Calculated properties

DFT (r2SCAN) gives cubic CaMgNiH4 in P213 an isochoric heat capacity (50 K) of 18.2 J/(mol K), an isochoric heat capacity (100 K) of 44.1 J/(mol K), an isochoric heat capacity (200 K) of 77.0 J/(mol K), an isochoric heat capacity (298 K) of 99.4 J/(mol K), an isochoric heat capacity (600 K) of 137.2 J/(mol K) and an isochoric heat capacity (1000 K) of 156.8 J/(mol K).

PBEsol+DMFT predicts that tetragonal NbPd2Al3 in P4/mmm has an electronic heat capacity coefficient γ of 4.608 mJ/(mol K²).